Simulation summary

Q: What does r²SCAN+rVV10 with HSE06 band edges give for Sn on In's site in In2TeSe4 in I4/m (remark: further charges may be stable)?
A: The (1+/1-) CTL above the VBM is 1.44 eV and the (1+/1-) CTL below the CBM is 0.61 eV.

Q: What does r²SCAN give for AuPd9Mn2 in P4/mmm?
A: The average Bader volume per Mn atom is 10.8 Å³, the average Bader volume per Pd atom is 15.8 Å³ and the average Bader volume per Au atom is 17.2 Å³.

Q: What does r²SCAN give for Ga2In6Ca in C2/m?
A: The ratio of absorption cross-section to particle volume for a small sphere suspended in water at wavelengths of 400 to 700 nm is 7.0 μm²/μm³ and the ratio of absorption cross-section to particle volume for a small sphere suspended in water at wavelengths of 700 to 1350 nm is 1.7 μm²/μm³.

Q: What does rSCAN give for LiCa2AgCl6 in R3 (+2% biaxial strain in the (0001) plane) (remark: doubtful)?
A: The mh* (harmonic average over directions) is 3.465 m_e.

Task: estimate the r²SCAN+rVV10 result for the 119Sn Mössbauer spectrum of SnLaSb2 in C2221.
Answer: δ(Sn) relative to CaSnO3 or SnO2 2.52 mm/s, QS(Sn) 0.48 mm/s, Sn-site Vzz -5.74 ×10²¹ V/m² and Sn-site field-gradient asymmetry parameter 0.02

Task: estimate the r²SCAN result for Ba2SrIn in P4/mmm.
Answer: average Bader volume per Ba atom 38.8 Å³, average Bader volume per Sr atom 67.5 Å³ and average Bader volume per In atom 56.2 Å³

Task: estimate the GGA-PBEsol result for La2CoNi in P-3m1 (3 + 3 superlattice).
Answer: density ρ 7.600 g/cm³, average distance from each atom to its closest neighbor 2.630 Å, length of lattice vector a 4.552 Å, unit cell dimension c 14.44 Å, mean bond length at the Co site for 2-fold coordination 2.383 Å and mean bond length at the Ni site for 2-fold coordination 2.431 Å

Q: What does r²SCAN+rVV10 give for C15H20O4 in P21?
A: The average Bader charge of C is 0.23 e, the average Bader charge of H is 0.06 e and the average Bader charge of O is -1.19 e.

Task: estimate the r²SCAN+rVV10 with HSE06 band edges result for Au vacancy in BaLaAuSeS2 in Cmcm (in the growth that favours it most) (remark: further charges may be stable).
Answer: E_form at the VBM (q = +1) 1.36 eV, E_form at the VBM (q = 0) 1.13 eV and E_form at the VBM (q = -1) 1.22 eV

Task: estimate the r²SCAN+rVV10 result for Bi3Sr6P in P21/c.
Answer: hole effective mass at 7° from the c axis 0.94 m_e, mh* along b 2.6 m_e and hole effective mass mh* at 7° from the (100) normal 4.2 m_e

Q: What does r²SCAN give for stannite-type GaZn2CuSe4 (calculated at 600 K)?
A: The κph ∥ a is 4.0 W m-1 K-1, the lattice thermal conductivity κl in the b direction is 4.0 W m-1 K-1 and the κL along c is 4.4 W m-1 K-1.

Task: estimate the r²SCAN+U result for Cs2NpBr5Cl in I4mm.
Answer: Cs-site Vzz 0.79 ×10²¹ V/m², Cs-site field-gradient asymmetry parameter 0.05, magnitude of CQ(Cs) 0.066 MHz, highest Cs NQR frequency 0.014 MHz, Cl-site Vzz 3.23 ×10²¹ V/m² and Cl-site field-gradient asymmetry parameter 0.00

Q: What does r²SCAN give for B2 CdEr?
A: The formation energy from the elements is -0.4 eV atom⁻¹.

Task: estimate the r²SCAN result for Ti2HfGeC4 in P3m1 (remark: doubtful).
Answer: mh* (harmonic average over directions) 1.619 m_e

Task: estimate the r²SCAN result for Ga3RhNi2Zr3 in P-62m.
Answer: elastic shear modulus 68.0 GPa, Young's modulus E 178 GPa, Poisson coefficient 0.31, density ρ 8.08 g/cm³, K 156 GPa and universal elastic anisotropy index 0.78

Q: What does rev-vdW-DF2 give for ClF in Cmc21?
A: The formation energy from the elements is -0.4 eV atom⁻¹.